Simulation summary

With r²SCAN, we obtain for a (10-10) slab of Hf3Ti3NiSb2 (hafnium titanium nickel antimonide) in P-62m (outermost layer Hf, subsurface Sb) a sphere-integrated magnetisation of the outermost titanium atoms of 0.57 Bohr magnetons.
Calculations on the (110) surface of CuCoF4 in Cmmm (ending in half a plane of Cu over F) with r2SCAN+U yield a sphere-integrated magnetisation of the outermost copper atoms of 0.73 Bohr magnetons and a sphere-integrated magnetisation of the outermost cobalt atoms of 2.62 Bohr magnetons.
Calculations on a (001) slab of Fe-Co-Al compound FeCo6Al5 in Cmmm (outermost layer half a plane of Al, subsurface 3 Co) with r²SCAN yield a sphere-integrated magnetisation of the outermost iron atoms of 2.98 Bohr magnetons.